{"compound": "RaBe3O4", "space_group": "P-62c", "method": "r2SCAN", "E_above_hull [meV per atom]": 10, "cohesive energy of the solid [eV atom⁻¹]": 5.88, "D_calc [g/cm^3]": 5.87, "formation energy E_f calculated with spin–orbit coupling (SOC) [eV atom⁻¹]": -2.856}
{"compound": "BaGeO3", "space_group": "P-1", "method": "r2SCAN", "c-axis hole mass mh,c [m_e]": 2.5, "hole effective mass at 2° from the a axis [m_e]": 31}
{"compound": "Cs2CoSiO4", "space_group": "Cmc21, #36", "method": "r²SCAN+U", "net magnetic moment μ [Bohr magnetons per atom]": 0.00}
{"compound": "Mg5HfIr6", "space_group": "Cmmm, #65", "method": "r2SCAN", "shortest Mg–Ir bond length [Å]": 2.67, "shortest Hf–Ir bond length [Å]": 2.71}
{"compound": "AgAuO2", "space_group": "P21/c, #14", "system": "holes", "method": "HSE06+SOC", "thermopower at 900 K for a doping level of 1e+18 cm⁻³ [μV/K]": 766, "thermopower at 900 K for a doping level of 1e+19 cm⁻³ [μV/K]": 568, "thermopower at 900 K for a doping level of 1e+20 cm⁻³ [μV/K]": 373, "thermopower at 900 K for a doping level of 1e+21 cm⁻³ [μV/K]": 200}
{"compound": "NaPbInCl6", "space_group": "P-31c, #163", "method": "r²SCAN+rVV10", "electron density-of-states effective mass [m_e]": 1.8, "electron effective density of states (Nc) at room temperature [per cm³]": 6e+19, "splitting between the lowest and second-lowest conduction bands [eV]": 0.38, "effective hole mass [m_e]": 1.5, "hole DOS mass mdh [m_e]": 2.2, "VB effective density of states at room temperature [per cm³]": 8.3e+19}
{"compound": "VFe14Zn", "space_group": "Cmmm, #65", "method": "r2SCAN", "μ0M [T]": 2.06, "Fermi-level spin polarization [%]": -22}
{"compound": "Sc2MgRh", "space_group": "Immm, #71", "method": "r2SCAN", "⟨q_Bader⟩(Sc) [e]": 1.19, "⟨q_Bader⟩(Rh) [e]": -3.18}